Calculated properties

BaLaO(BO3) (P-42_1m)
functional: r2SCAN meta-GGA
density: 5.30 g/cm³
energy above competing phases: 93 meV/atom
cohesive energy: 6.53 eV/atom

Pd2ZrF8 (I422), no spin
functional: r2SCAN meta-GGA
density: 5.08 g/cm³
cohesive energy: 4.40 eV/atom

Ca3BeTiN4 (Pnna)
functional: DFT (PBEsol)
density: 3.26 g/cm³

thortveitite-type In2Ge2O7 (C2/m)
functional: r2SCAN meta-GGA
density: 5.66 g/cm³
energy above competing phases: -4 meV/atom
cohesive energy: 4.79 eV/atom

NiZn2 (P4/mmm)
functional: r2SCAN meta-GGA
density: 7.20 g/cm³
energy above competing phases: 29 meV/atom
cohesive energy: 2.72 eV/atom
states at Fermi level: 0.33 per eV per atom

Mg6Ni23 (Fm-3m)
functional: r2SCAN meta-GGA
density: 6.93 g/cm³
energy above competing phases: 56 meV/atom
cohesive energy: 4.09 eV/atom
states at Fermi level: 0.98 per eV per atom

NaInTeSe (Fmmm)
functional: r²SCAN+rVV10
density: 5.09 g/cm³
cohesive energy: 3.08 eV/atom

rock-salt ErSb (Fm-3m)
functional: r²SCAN+rVV10
density: 8.41 g/cm³
energy above competing phases: -300 meV/atom
states at Fermi level: 0.11 per eV per atom

NaTlTc2O8 (I-4)
functional: r2SCAN meta-GGA
density: 4.76 g/cm³
cohesive energy: 4.80 eV/atom

Gd2C (P6_3/mmc)
functional: DFT (PBE)
density: 7.79 g/cm³
energy above competing phases: 291 meV/atom
cohesive energy: 5.04 eV/atom
states at Fermi level: 0.80 per eV per atom

Cs2TlMnF6 (Fm-3m)
functional: DFT (PBE)
density: 5.16 g/cm³
energy above competing phases: 20 meV/atom
cohesive energy: 3.92 eV/atom
states at Fermi level: 0.11 per eV per atom

Tl2Cu5O8 (Immm)
functional: r2SCAN meta-GGA
density: 6.70 g/cm³
cohesive energy: 3.73 eV/atom

RbAu2Br7 (C2)
functional: r²SCAN+rVV10
density: 4.85 g/cm³
cohesive energy: 2.39 eV/atom

LaLuS3 (Cmcm)
functional: r²SCAN+rVV10
density: 5.83 g/cm³
energy above competing phases: -11 meV/atom
cohesive energy: 6.08 eV/atom

NiTeSe (P3m1)
functional: r²SCAN+rVV10
density: 7.29 g/cm³
energy above competing phases: 7 meV/atom
cohesive energy: 3.66 eV/atom
states at Fermi level: 0.41 per eV per atom
lab value: NiTeSe (kitkaite, P-3m1): density 7.22 g/cm³ (natural mineral)

murdochite-type Ni6MnO8 (Fm-3m)
functional: r²SCAN+U
density: 6.14 g/cm³
energy above competing phases: 1 meV/atom

BaMg(BF4)F3 (R-3)
functional: r2SCAN meta-GGA
density: 3.70 g/cm³
energy above competing phases: 7 meV/atom
cohesive energy: 5.31 eV/atom

LaPdP (P6_3/mmc)
functional: optB86b-vdW
density: 7.35 g/cm³
energy above competing phases: -88 meV/atom
states at Fermi level: 0.18 per eV per atom

TlMnF4·H2O (C2/c)
functional: r²SCAN+U
density: 5.16 g/cm³
energy above competing phases: 0 meV/atom

LaNiZnSi2 (I-4m2)
functional: r2SCAN meta-GGA
density: 6.20 g/cm³
energy above competing phases: 19 meV/atom
cohesive energy: 4.54 eV/atom
states at Fermi level: 0.29 per eV per atom

CaPt3Ge2 (P6/mmm)
functional: r2SCAN meta-GGA
density: 11.80 g/cm³
cohesive energy: 5.18 eV/atom
states at Fermi level: 0.61 per eV per atom

güggenite (Cu2MgO3)
functional: r2SCAN meta-GGA
density: 5.54 g/cm³
energy above competing phases: 35 meV/atom
cohesive energy: 4.47 eV/atom

CeCo3Ni2 (P6/mmm)
functional: r2SCAN meta-GGA
density: 8.79 g/cm³
cohesive energy: 4.72 eV/atom
states at Fermi level: 1.01 per eV per atom

BeCl2 (P3_121)
functional: DFT (PBEsol)
density: 2.159 g/cm³
mean distance to the nearest neighbour: 2.025 Å
lattice constant a: 5.714 Å
lattice constant c: 6.522 Å
mean distance from the Cl site to its 2 nearest neighbours: 2.031 Å
lab value: BeCl2 (phase not stated): density 1.9 g/cm³ (specific gravity)